DFT results

Formula & Functional & Spacing [Å] \\
\hline
interface between Ir (001) and anatase-type TiO2 (101) & r²SCAN+rVV10 & 1.55 \\
interface between Cu (001) and Al2SiO5 (001) & r²SCAN+rVV10 & 1.75 \\
interface between Ag (111) and LiGaO2 (010) & r²SCAN+rVV10 & 2.18 \\
interface between CuZn (110) and La2O3 (0001) & r²SCAN+rVV10 & 2.26 \\
interface between Ru (0001) and MgGa2O4 (001) & r²SCAN+rVV10 & 2.21 \\